Simulation summary

PdNiFe2 [No. 123]
functional: SCAN+rVV10
total spin moment: 6.98 μB/formula unit

Co2TaMg [No. 225]
functional: WC
remark: other calculations of this phase find no net moment
total spin moment: 0.88 μB/formula unit

Ba2NbVO6 [I4/mmm]
functional: r2SCAN
total spin moment: 0.00 μB/formula unit

NaTiO2 [P63/mmc]
functional: r2SCAN
remark: the magnetic order is undecided
total spin moment: 0.00 μB/formula unit

Pt5TiGe [No. 123]
functional: r2SCAN
total spin moment: 0.00 μB/formula unit

Cu4PtCo2 [No. 1]
functional: BEEF-vdW
remark: another spin order may be lower
total spin moment: 3.48 μB/formula unit

SnCuLi2 [No. 216]
functional: r2SCAN
total spin moment: 0.00 μB/formula unit

PuNiAl [P-62m]
functional: r2SCAN
total spin moment: 0.00 μB/formula unit

rock-salt GeSe [No. 225]
functional: r2SCAN+rVV10
total spin moment: 0.00 μB/formula unit

HoLiS2 [No. 166]
functional: r2SCAN+rVV10
remark: 4f moments left out
total spin moment: 0.00 μB/formula unit

1T-IrTe2
functional: r2SCAN
total spin moment: 0.00 μB/formula unit

GaCoMg2Sr [No. 123]
functional: r2SCAN
total spin moment: 0.00 μB/formula unit

Bi2Mn2Ca [No. 164]
functional: WC
remark: not the ground state
total spin moment: 9.28 μB/formula unit

TcCoO3 [No. 15]
functional: r2SCAN
total spin moment: 0.00 μB/formula unit

TcTa6USr16O24N8 [No. 1]
functional: r2SCAN
total spin moment: 0.00 μB/formula unit

Bi2OS2 [No. 129]
functional: rev-vdW-DF2
total spin moment: 0.00 μB/formula unit

W2AlLiO8 [No. 3]
functional: r2SCAN
total spin moment: 0.00 μB/formula unit

SnTl2Sb2S6 [No. 147]
functional: r2SCAN+rVV10
total spin moment: 0.00 μB/formula unit

FeGeAl [No. 107]
functional: WC
remark: other calculations of this phase find no net moment
total spin moment: 0.98 μB/formula unit

Pd2AlO6 [Pbcn]
functional: r2SCAN
remark: the magnetic order is undecided
total spin moment: 1.00 μB/formula unit

CaKH3 [No. 221]
functional: r2SCAN
total spin moment: 0.00 μB/formula unit

ScTaO7S [No. 1]
functional: r2SCAN+rVV10
total spin moment: 0.00 μB/formula unit

Sr3Co2O7H2 [No. 2]
functional: r2SCAN+rVV10
total spin moment: 0.00 μB/formula unit

PtLi8O6 [No. 148]
functional: r2SCAN
total spin moment: 0.00 μB/formula unit

NaMg4As3 [R-3m]
functional: r2SCAN
total spin moment: 0.00 μB/formula unit

AuCuK2Cl6 [No. 14]
functional: HSEsol
total spin moment: 0.00 μB/formula unit

Sr3B2O6 [No. 167]
functional: HSE06
total spin moment: 0.00 μB/formula unit

AlSc3H [No. 221]
functional: r2SCAN
total spin moment: 2.47 μB/formula unit

Li4Ga3H12(BH4) [P2]
functional: r2SCAN
total spin moment: 0.00 μB/formula unit

FeCrGe [No. 57]
functional: r2SCAN
total spin moment: 0.00 μB/formula unit

SiSe [P21/c]
functional: r2SCAN+rVV10
total spin moment: 0.00 μB/formula unit

CsTlMgSnO4 [R3]
functional: HSE06
total spin moment: 0.00 μB/formula unit